With B3LYP, we obtain for CeNi2Al3 in #191 a total magnetic moment per atom of 0.16 Bohr magnetons per atom.
With HSE, we obtain for Fe2CoPtNi2 in #99 (-1.6% isotropic strain within the (110) plane) (remark: doubtful: it relaxed to a cell whose proportions differ from the given one's by over 8%) a total magnetic moment per atom of 1.76 Bohr magnetons per atom.